When Al3 As2 Ga1 Sb2 [No. 38] is calculated with DFT-PBEsol, the volume of the conventional unit cell (16 atoms) is 435.7 Å³.
When Ba2 O6 Sn1 Ti1 [No. 123] is calculated with SevenNet-l3i5 (machine-learned potential), the volume of the conventional unit cell (10 atoms) is 139.0 Å³.
When Al1 In3 N2 P2 [No. 160] is calculated with SevenNet-l3i5 (machine-learned potential), the volume of the conventional unit cell (hexagonal axes, 48 atoms) is 919.1 Å³.
We ran MACE-MPA-0 (machine-learned potential) on Ag1 Ba1 Ge1 Li1 Se4 [No. 82] and found that its volume of the conventional unit cell is 428.1 Å³, its number of atoms in the cell is 16 and its volume per atom is 26.76 Å³.
We ran MACE-MPA-0 (machine-learned potential) on C2 Si2 Ti3 V1 [No. 156] and found that its volume of the conventional unit cell is 100.2 Å³ and its number of atoms in the cell is 8.
When delta-WN [P-6m2] is calculated with RPBE+SOC, the volume of the conventional unit cell is 21.08 Å³ and the number of atoms in the cell is 2.
When Mo6 Ni1 Pt1 [No. 123] is calculated with vdW-DF-cx, the volume of the conventional unit cell (8 atoms) is 117.4 Å³ and the volume per atom is 14.68 Å³.
When MgCrO4 [Cmcm] is calculated with optPBE-vdW, the volume of the conventional unit cell is 298.4 Å³ and the number of atoms in the cell is 24.
We ran r²SCAN+U on Ba1 Fe4 O8 Sr1 [No. 162] and found that its volume of the conventional unit cell is 208.5 Å³ and its number of formula units Z is 1.
We ran SOGGA on Ag2 Sb4 Sr3 Zn2 [No. 164] and found that its volume of the conventional unit cell is 295.5 Å³ and its number of atoms in the cell is 11.
We ran DFT (r2SCAN) on TaMoSi2As2 [P4mm] and found that its volume of the conventional unit cell is 94.18 Å³ and its number of formula units Z is 1.
When Ge1 La4 O18 Si1 Ti4 [No. 8] is calculated with hybrid DFT (HSE06), the volume of the conventional unit cell is 704.7 Å³, the number of atoms in the cell is 56 and the volume per atom is 12.58 Å³.
When O4 Si1 Zn2 [No. 164] is calculated with PET-OMAD-S (machine-learned potential), the volume of the conventional unit cell is 148.7 Å³, the number of atoms in the cell is 14 and the volume per atom is 10.62 Å³.
We ran DFT-PBEsol on C4 Ta1 Ti1 V2 [No. 12] and found that its volume of the conventional unit cell is 153.7 Å³, its number of formula units Z is 2 and its volume per atom is 9.608 Å³.
When Mn3 Sn1 [No. 194] is calculated with DFT-PBEsol, the volume of the conventional unit cell is 106.0 Å³, the number of formula units Z is 2 and the volume per atom is 13.25 Å³.
We ran DFT (r2SCAN) on O2 Rb1 Sc1 [No. 194] and found that its volume of the conventional unit cell (Z = 2) is 117.0 Å³.